Simulation summary

DFT-r2SCAN predicts that Ba2BN2H (No. 62) has a H quadrupolar coupling magnitude of 0.0045 MHz and a highest nuclear quadrupole resonance frequency of hydrogen of 0.0044 MHz.
DFT-r2SCAN predicts that KBe4P3 (No. 123) has an avg. Bader vol. (K) of 20.2 Å³, an avg. Bader vol. (Be) of 2.2 Å³ and an avg. Bader vol. (P) of 32.2 Å³.
r2SCAN+rVV10 predicts that Mn3FeGe2F12 (No. 5) (on the lattice of Mn3FeSn2F12) has a net spin moment of 1.06 Bohr magnetons per atom.
RPA+ on HSE06's orbitals predicts that Fe_i diffusion in aluminum(III) oxide (θ-phase, charge state +1, unpaired electrons: 3) (remark: this method missed its lab check) has a diffusion barrier along [0 1 0] of 0.24 eV.
DFT-r2SCAN predicts that W7Ge3 (No. 129) has a mass density of 16.18 g/cm3, an energy relative to competing phases of 76 meV/atom, a cohesive energy (E_coh) of 6.67 eV per atom and a Fermi-level density of states of 0.28 per eV per atom.
DFT-r2SCAN predicts that Ba8Bi4O17 (No. 107) has an E_above_hull of 45 meV/atom, a cohesive energy (E_coh) of 4.69 eV per atom, a mass density of 6.82 g/cm3 and a formation enthalpy with spin-orbit coupling of -2.084 eV per atom.
DFT-r2SCAN gives CsBeH3 (No. 12) a cell volume per atom of 17.0 Å^3/atom.
r2SCAN with HSE06 band edges gives a Mg vacancy defect in Mg2GaSbN4 (No. 31) (remark: further charges may be stable) a zero-phonon line for hole capture in charge state +1 of 1.59 eV and a relaxation energy for hole capture in charge state +1 of 1.24 eV.